Calculated properties

Crystal  Space group  Functional  46 component of the elastic stiffness tensor in Voigt notation [GPa]
Ba2SrBiO6  P21/c  r2SCAN  5.1